With r2SCAN+rVV10, we obtain for antimony-121 Mössbauer spectra of monoclinic MgSb$_{2}$F$_{8}$ (C2/m) an isomer shift against InSb (Sb) of -8.86 mm/s, a quadrupole coupling (Sb) of -11.10 mm/s, a field gradient Vzz (Sb) of 25.3 ×10²¹ V/m² and a field gradient's asymmetry (Sb) of 0.78.
Calculations on electrons in CsCu3O2 (P-3m1) with HSE06+SOC yield a highest power factor over relaxation time (300 K) of 16 ×10¹⁰ W/(m K² s), a highest power factor over relaxation time (600 K) of 45 ×10¹⁰ W/(m K² s) and a highest power factor over relaxation time (900 K) of 70 ×10¹⁰ W/(m K² s).
With r2SCAN, we obtain for double perovskite TiNiLa$_{2}$O$_{6}$ a volume of 12 Å³ per atom.
Calculations on a neutral vacant Cu site (VCu) in tetragonal Ga$_{2}$CuAsTe$_{2}$ (I$\bar{4}$m2) (Cu-rich) with r2SCAN+rVV10 yield a formation energy of 0.1 eV.
With r2SCAN+rVV10 with HSE06 band edges, we obtain for Zn(0001) on top of ScPtSb(110) (remark: this method failed a lab check: a barrier's change between two metals on one substrate) an electron barrier of 0.72 eV and a hole barrier of 0.05 eV.
Calculations on tetragonal Ag$_{2}$MgTiS$_{4}$ (silver magnesium titanium sulfide) (I$\bar{4}$) with r2SCAN yield a bulk over shear modulus of 4.68, a longitudinal sound speed of 4.50 km/s, a transverse sound speed of 1.84 km/s, a mean sound speed of 2.08 km/s, a Debye temperature of 219 K and a minimum lattice thermal conductivity of 0.57 W/(m K).
With HSE06+SOC, we obtain for hole carriers in monoclinic Ca$_{3}$MoO$_{6}$ (calcium molybdenum oxide) (P2$_{1}$/c) (remark: The holes are so heavy that they may hop rather than move in bands, which the calculation assumes) a highest power factor over relaxation time (300 K) of 17 ×10¹⁰ W/(m K² s), a highest power factor over relaxation time (600 K) of 19 ×10¹⁰ W/(m K² s) and a highest power factor over relaxation time (900 K) of 19 ×10¹⁰ W/(m K² s).
Calculations on a vacant Se site (VSe) in monoclinic Al$_{4}$SnSe$_{7}$ (aluminum tin selenide) (Pc) (site 2a at 0.37 0.42 0.69, in the growth that favours it most) with r2SCAN+rVV10 with HSE06 band edges yield a formation energy with Fermi level at valence band top (charge +2) of 0.25 eV, a formation energy with Fermi level at valence band top (charge +1) of 1.33 eV, a formation energy with Fermi level at valence band top (charge 0) of 1.81 eV, a formation energy with Fermi level at valence band top (charge -1) of 4.57 eV, a formation energy with Fermi level at valence band top (charge -2) of 6.90 eV and a formation energy with Fermi level at valence band top (charge -3) of 10.21 eV.